DFT results

Formula  Symmetry  System  Functional  Density of states N(E) averaged over approximately E$_F$ ± 0.2 eV [states/eV per atom]  E(ε) − E(0) [meV/atom]  Average in-plane stress (σ$_{xx}$ + σ$_{yy}$)/2 (tensile > 0) [GPa]
TiP-type ZrAs  P6$_3$/mmc  +1% equibiaxial strain in (0001)  DFT (PBEsol)  0.316  2.266  1.766